Calculated properties

VSI in No. 11 by r2SCAN+rVV10 → magnetisation μ_0M 0.30 T, spin polarisation at the Fermi level 100 %
YAm3Ti4O12 in P1 by r2SCAN+U → magnetisation μ_0M 0.29 T, spin polarisation at the Fermi level 73 %
Sr2CePuO6 in No. 14 by r2SCAN+U → magnetisation μ_0M 0.29 T
Li2PbPaCl8 in No. 2 by r2SCAN+rVV10 → magnetisation μ_0M 0.035 T
V3O5F in No. 31 by r2SCAN+U → magnetisation μ_0M 0.51 T
Sr2Ni2In in No. 65 by r²SCAN → magnetisation μ_0M 0.042 T, spin polarisation at the Fermi level -12 %
Ni5MnSe8 in F-43m by r²SCAN → magnetisation μ_0M 0.099 T, spin polarisation at the Fermi level -54 %
Sr8Ca in No. 139 by r²SCAN → magnetisation μ_0M 0.034 T, spin polarisation at the Fermi level -7 %
CrTiF6 in No. 12 by r2SCAN+U → magnetisation μ_0M 0.44 T
CrIrGa2 in No. 225 by r²SCAN → magnetisation μ_0M 0.69 T, spin polarisation at the Fermi level 73 %
CrMnFeGe in No. 216 by r²SCAN → magnetisation μ_0M 0.24 T, spin polarisation at the Fermi level 89 %
BaCuZn2F8 in No. 2 by r2SCAN+U → magnetisation μ_0M 0.067 T
GdZnIn in No. 194 by r²SCAN → magnetisation μ_0M 1.28 T, spin polarisation at the Fermi level -1 %
La6AuAl2 in No. 189 by r²SCAN → magnetisation μ_0M 0.019 T, spin polarisation at the Fermi level 3 %
K3Co2O4 in No. 15 by r2SCAN+U → magnetisation μ_0M 0.24 T
MnFe14Zn in No. 65 by r²SCAN → magnetisation μ_0M 2.44 T, spin polarisation at the Fermi level -61 %
Cd2MnNpO6 in No. 148 by r2SCAN+U → magnetisation μ_0M 0.53 T
RbTcI6 in No. 12 by r2SCAN+rVV10 → magnetisation μ_0M 0.095 T, spin polarisation at the Fermi level -5 %
C11H12Cl4CuN2 in No. 15 by r2SCAN+rVV10 → magnetisation μ_0M 0.034 T
Ba3Au in No. 123 by r²SCAN → magnetisation μ_0M 0.010 T, spin polarisation at the Fermi level 4 %
NaNpF6 in No. 225 by r2SCAN+U → magnetisation μ_0M 0.14 T
RbCu2OsCl8 in No. 2 by r2SCAN+U+rVV10 → magnetisation μ_0M 0.12 T, spin polarisation at the Fermi level -100 %
FeCrGeSe4 in No. 91 by r²SCAN → magnetisation μ_0M 0.48 T, spin polarisation at the Fermi level -7 %
Ac3Ni2MnO9 in No. 164 by r2SCAN+U → magnetisation μ_0M 0.39 T, spin polarisation at the Fermi level 100 %
V5Ru4Ir in No. 123 by r²SCAN → magnetisation μ_0M 0.16 T, spin polarisation at the Fermi level -4 %
CsHg2MnI8 in No. 2 by r2SCAN+U+rVV10 → magnetisation μ_0M 0.096 T, spin polarisation at the Fermi level 82 %
Mg24Zr5 in I-43m by r²SCAN → magnetisation μ_0M 0.090 T, spin polarisation at the Fermi level -20 %
La5RuAg4 in P4/mmm by r²SCAN → magnetisation μ_0M 0.017 T, spin polarisation at the Fermi level -3 %
CsMn2PuCl8 in No. 148 by r2SCAN+U → magnetisation μ_0M 0.48 T
Cr2Te2BrCl in Pmm2 by r2SCAN+rVV10 → magnetisation μ_0M 0.47 T, spin polarisation at the Fermi level 67 %
HfFe5 in F-43m by r²SCAN → magnetisation μ_0M 1.71 T, spin polarisation at the Fermi level -34 %
C9H16ClCuNO8 in No. 2 by r2SCAN+rVV10 → magnetisation μ_0M 0.034 T